Simulation summary

- RbCoO2 [P4_12_12, no. 92]: r2SCAN+U unit-cell volume 265.1 Å³, number of formula units Z 4, volume per atom 16.57 Å³
- Zr3AgAl3Si2 [P-62m, no. 189]: HSE06 unit-cell volume 155.5 Å³, number of formula units Z 1
- bcc tantalum: PBEsol unit-cell volume (2 atoms) 35.36 Å³
- C12H18CuN4O4 [P2_1, no. 4]: r2SCAN+rVV10 unit-cell volume 656.0 Å³, number of atoms in the cell 78, volume per atom 8.410 Å³
- BaAgInP2 [I-4m2, no. 119]: r2SCAN+rVV10 unit-cell volume 236.8 Å³, number of formula units Z 2
- NaLiCu2O4 [P-1, no. 2]: PBEsol unit-cell volume 83.76 Å³, number of atoms in the cell 8, volume per atom 10.47 Å³
- Cs4S [P63/mmc]: PBE unit-cell volume 904.9 Å³, number of atoms in the cell 10
- CuCoS2 [P2_1/m, no. 11]: SCAN+rVV10 unit-cell volume 126.9 Å³, number of atoms in the cell 8
- WN [P63/mmc]: PET-MAD-S 1.6 (machine-learned potential) unit-cell volume (4 atoms) 40.10 Å³, volume per atom 10.03 Å³
- Sr3Er4O9 [R3, no. 146]: r2SCAN unit-cell volume (hexagonal axes) 751.7 Å³, number of formula units Z 3
- Ta5WCo4 [P4/mmm]: HISS (remark: doubtful: a missing or small moment may come from starting with too little spin, or none) unit-cell volume (Z = 1) 145.9 Å³, volume per atom 14.59 Å³
- LaCuAu2 [I4/mmm, no. 139]: HSE06 unit-cell volume (Z = 2) 174.8 Å³
- Li2Ta2O3Te3 [R3, no. 146]: PBEsol unit-cell volume (hexagonal axes, Z = 3) 552.0 Å³
- CaIrN [P4_2/mmc, no. 131]: SCAN+rVV10 unit-cell volume (Z = 2) 94.13 Å³
- Sc5Cu4Al [P4/mmm, no. 123]: PET-MAD-S 1.6 (machine-learned potential) unit-cell volume (Z = 1) 174.7 Å³, volume per atom 17.47 Å³
- sanbornite (barium disilicate): r2SCAN+D4 unit-cell volume (Z = 4) 477.8 Å³
- Na6MgO4 [P6_3mc, no. 186]: PBE unit-cell volume (Z = 2) 301.6 Å³, volume per atom 13.71 Å³
- Ta3V3Co10 [Imm2, no. 44]: r2SCAN unit-cell volume (Z = 2) 382.8 Å³
- LiSCN (lithium thiocyanate) [R3m, no. 160]: HSE06 unit-cell volume (hexagonal axes, 12 atoms) 196.8 Å³
- CaNi3Zn8 [I41/amd]: r2SCAN unit-cell volume (48 atoms) 689.8 Å³
- V3AsTe3 [P6_3/m, no. 176]: r2SCAN unit-cell volume (14 atoms) 340.5 Å³
- PtSn4 [Ccce]: PBE unit-cell volume (20 atoms) 505.5 Å³
- C2H9N4O4P [Cc, no. 9]: MACE-MPA-0+D3(BJ) (machine-learned potential) unit-cell volume (Z = 4) 761.6 Å³
- Pb2SeTe [R-3m, no. 166]: PBEsol unit-cell volume (hexagonal axes, 12 atoms) 369.6 Å³
- TiNbO4 [Cmmm, no. 65]: PBEsol unit-cell volume 132.2 Å³, number of atoms in the cell 12
- TiVO4 [P-42_1m, no. 113]: PBEsol unit-cell volume (12 atoms) 119.8 Å³, volume per atom 9.980 Å³
- AuGa7 [Fm-3m, no. 225]: PBEsol unit-cell volume 556.6 Å³, number of formula units Z 4
- ZnBe2Pd2S5 [I-4m2]: r2SCAN unit-cell volume 343.4 Å³, number of atoms in the cell 20
- β-molybdenum digermanide: r2SCAN unit-cell volume (Z = 2) 90.24 Å³
- Sc10Tl3Sb3 [P-62m, no. 189]: r2SCAN unit-cell volume (Z = 1) 374.4 Å³
- CsPd3Bi2 [P6/mmm]: r2SCAN+rVV10 unit-cell volume 155.8 Å³, number of formula units Z 1
- MgPbSSe [R3m]: PBEsol unit-cell volume (hexagonal axes, 12 atoms) 274.8 Å³